Simulation summary

crystal & symmetry & theory & remark & result \\
\hline
W₃VS₂Se₆ & P3m1 & optB88-vdW & another spin order may be lower & net moment per formula unit 0.88 μB \\
GaAlB2O6 & P21/c & DFT (r2SCAN) & - & net moment 0.00 μB/formula unit \\